WO₃ in P4/nmm, no. 129 by vdW-DF3-opt1 -> computed min. direct gap 0.572 eV [expt.: WO3 (P21/c): smallest direct gap 3.5 eV (direct optical gap, photoelectrochemical)]
In₂Zn₃Ba₂ in C2/m, no. 12 by r2SCAN meta-GGA -> stiffness matrix element C11 55.5 GPa, stiffness matrix element C12 23.9 GPa, stiffness matrix element C13 18.8 GPa, stiffness matrix element C22 67.8 GPa, stiffness matrix element C23 19.3 GPa, stiffness matrix element C33 75.0 GPa
Y2HfNiCu2Al3 in Amm2 by r2SCAN meta-GGA -> stiffness matrix element C44 52.8 GPa, stiffness matrix element C55 64.4 GPa, stiffness matrix element C66 86.6 GPa
YS₂ in C2/m, no. 12, lanthanum dopant on an yttrium site, 1 in every 8 substituted by r2SCAN meta-GGA -> unit cell dimension a 8.853 Å, lattice constant b 4.334 Å, cell parameter along the c axis 7.364 Å, mean distance between the dopant and its 7 nearest neighbours 2.913 Å, relative change in mean atomic volume 1.989 %
InSe (0001) (P6₃/mmc)/BN (110) (F4̄3m) heterointerface by r2SCAN+rVV10 with HSE06 band edges -> E_v(film) - E_v(substrate) 2.08 eV, E_c(film) - E_c(substrate) -2.59 eV
ZrSiO4 in I41/amd by HSEsol (remark: of the electrons alone, at long wavelengths) -> refractive index (RI) 1.92, birefringence Δn 0.0530 [expt.: refractive index 1.94 (zircon, orientation-averaged, visible, relative to air), size of the birefringence 0.059 (zircon, high-type zircon)]
CeCoAl in C2/m by r2SCAN meta-GGA -> G-modulus 47.0 GPa, E 120 GPa, Poisson ratio 0.27, theoretical density 6.79 g/cm3, bulk modulus 82.9 GPa, universal elastic anisotropy index 2.3
AlMn₂Ti₃ in P4/mmm, no. 123 by r2SCAN meta-GGA -> EFG V_zz (Mn) 2.01 ×10²¹ V/m², EFG asymmetry parameter η at the Mn site 0.00, magnitude of e²qQ/h at the Mn site 16.0 MHz, highest nuclear quadrupole resonance frequency of manganese 4.80 MHz, EFG V_zz (Al) -0.81 ×10²¹ V/m², EFG asymmetry parameter η at the Al site 0.00
NiGdO₂ in P4/mmm, no. 123 by r2SCAN meta-GGA -> elastic tensor component C13 68.74 GPa, elastic tensor component C33 269.0 GPa, elastic tensor component C44 43.95 GPa, maximum local spin moment 6.757 μB, ν (Hill average) 0.302, polycrystalline longitudinal elastic wave velocity v_l 5.639 km/s
OsNa₂Rb₂O₆ in C2/m, no. 12 by r2SCAN meta-GGA -> cohesive energy per atom with spin-orbit coupling (SOC) 4.10 eV/atom
Mg2AgGa in P4/mmm by r2SCAN meta-GGA -> CIELAB lightness 92, CIE a* 0.00, CIELAB b* 11, C*_ab 11
beta-CaSiO₃ in P1̄, no. 2, (010) surface, Si-terminated, with CaO beneath, from the bulk band edges by HSE06 hybrid DFT -> CBM depth below vacuum 0.0 eV